Computed values

Li3Mn2Nb3O12 (R3) / r2SCAN / unit cell volume (hexagonal axes, 60 atoms) 624.0 Å³
Al1 B6 Ti2 (P6/mmm, no. 191) / r2SCAN / unit cell volume (Z = 1) 76.59 Å³